## AgCr4HgSe8 (F-43m)
HSE06 results
unit cell volume (Z = 4): 1247 Å³

## ordered Ge0.5Si0.5C (P-4m2)
PBEsol results
unit-cell volume: 44.74 Å³
number of atoms in the cell: 4

## MnO4V2 (Fd-3m)
PBE0 results
unit cell volume: 616.0 Å³
number of atoms in the cell: 56
volume per atom: 11.00 Å³

## In3Ta (I4/mmm)
optB86b-vdW results
unit-cell volume: 166.1 Å³
number of atoms in the cell: 8

## molybdenum (Pm-3n)
MEAM (force field) results
unit cell volume (8 atoms): 126.5 Å³
volume per atom: 15.81 Å³

## F5NaORb2Zr (I4mm)
PBEsol results
cell volume (20 atoms): 330.2 Å³

## Ir2Sc12Se3Te (P-6)
r2SCAN results
conventional cell volume (18 atoms): 372.5 Å³
volume per atom: 20.69 Å³

## AuCuSn2 (Pmma)
PET-OMat-S (machine-learned potential) results
volume of the unit cell (8 atoms): 174.4 Å³
volume per atom: 21.79 Å³